Computed values

Formula  Space group  Theory  Result
güggenite (Cu2MgO3)  -  r2SCAN  volume of the conventional unit cell 119.5 Å³; number of formula units Z 2
Pb2NbSnO6  P4/mmm, No. 123  PET-OMAD-S (machine-learned potential)  conventional cell volume (10 atoms) 134.9 Å³
Gd3Ag3SiGe2  P-6, No. 174  PBEsol  unit cell volume 181.2 Å³; number of atoms in the cell 9
Rb4NiO3  Cc  r2SCAN  volume of the unit cell (Z = 4) 730.6 Å³
Ca3PClBr2  P4/mmm  r2SCANh  unit cell volume 196.4 Å³; number of atoms in the cell 7; volume per atom 28.05 Å³
RbAl(SeO4)2  P-3, No. 147  r2SCAN  unit-cell volume (Z = 1) 178.7 Å³
Ga8SbP7  F-43m, No. 216  r2SCAN  unit cell volume 1360 Å³; number of formula units Z 4
FeBrI  R3m  rev-vdW-DF2  unit cell volume (hexagonal axes, Z = 3) 244.5 Å³; volume per atom 27.17 Å³
half-Heusler titanium cobalt antimonide  -  r2SCAN  volume of the unit cell 200.4 Å³; number of formula units Z 4
WSiC2  P3m1, No. 156  PBEsol  unit cell volume (16 atoms) 183.1 Å³
Sb2O2S  Pnnm, No. 58  r2SCAN  volume of the unit cell 174.0 Å³; number of formula units Z 2
Se  Pbam  PBE+D3(BJ)  cell volume 92.18 Å³; number of atoms in the cell 4
Pb2FeTaO6 (lead ferrotantalate)  P4/mmm, No. 123  PET-OMat-S (machine-learned potential)  unit cell volume (10 atoms) 132.1 Å³; volume per atom 13.21 Å³
Li2GeS3 (lithium metathiogermanate)  P61, No. 169  r2SCAN  cell volume V 730.8 Å³; number of formula units Z 6
Pb2HfMoO6  P-1  r2SCAN+U  unit cell volume 135.3 Å³; number of formula units Z 1
In5Al3P5As3  P3m1, No. 156  PET-OMAD-S (machine-learned potential)  volume of the conventional unit cell (16 atoms) 391.0 Å³; volume per atom 24.44 Å³
LiNiCr4S8  F-43m  r2SCAN  cell volume (Z = 4) 971.0 Å³
KNiO2  P4/nmm  r2SCAN  cell volume (8 atoms) 112.1 Å³
B11 TiAu  P4/nmm  BEEF-vdW  unit cell volume (4 atoms) 69.53 Å³; volume per atom 17.38 Å³
Zn3CrAlO6  R3m, No. 160  PBE+U  conventional cell volume (hexagonal axes) 369.6 Å³; number of formula units Z 3; volume per atom 11.20 Å³
MgGaF5  C2/c, No. 15  r2SCAN  unit cell volume 329.3 Å³; number of atoms in the cell 28
zinc blende magnesium selenide  -  PBEsol  volume of the conventional unit cell (Z = 4) 209.2 Å³
Mg9ZnGa2  P4/mmm, No. 123  r2SCAN  volume of the conventional unit cell 239.3 Å³; number of atoms in the cell 12; volume per atom 19.94 Å³
Sc4Se5  C2/m  r2SCAN+rVV10  unit cell volume 396.4 Å³; number of atoms in the cell 18
Ba4Ir3O10  Cmce, No. 64  r2SCAN  unit cell volume 1016 Å³; number of atoms in the cell 68
C (carbon)  Immm, No. 71  HSE06+D3  volume of the unit cell 1234 Å³; number of atoms in the cell 120
YAgS2  P-421m, No. 113  r2SCAN  volume of the unit cell 175.3 Å³; number of atoms in the cell 8
CoFe3PdNi3  Imm2, No. 44  SevenNet-l3i5 (machine-learned potential)  volume of the unit cell (Z = 2) 191.2 Å³
Ga2NP  P3m1  PET-OMAD-S (machine-learned potential)  cell volume V (Z = 1) 61.96 Å³
C7H6FN3O4S2  P1, No. 1  rVV10  cell volume V 254.5 Å³; number of atoms in the cell 23; volume per atom 11.06 Å³
CaZn2SnSi  I-4m2  PBEsol  cell volume (10 atoms) 202.6 Å³; volume per atom 20.26 Å³
Sb2Se3  Pnma  PET-MAD-S 1.6+D3(BJ) (machine-learned potential)  volume of the conventional unit cell (Z = 4) 557.2 Å³